Calculated properties

formula, symmetry, functional, C_p at 300 K (MLIP) [J/(mol K)]
CoSi3P4, No. 121, "a learned potential, quasi-harmonic to first order, at constant pressure, on a structure that the potential relaxed and DFT didn't", 163.2
Ga2CuTi, No. 123, "a learned potential, quasi-harmonic to first order, at constant pressure, on a structure that the potential relaxed and DFT didn't", 96.0
Ga3Er, No. 221, "a learned potential, quasi-harmonic to first order, at constant pressure, on a structure that the potential relaxed and DFT didn't", 99.2
YSn, P63/mmc, "a learned potential, quasi-harmonic to first order, at constant pressure, on a structure that the potential relaxed and DFT didn't", 49.0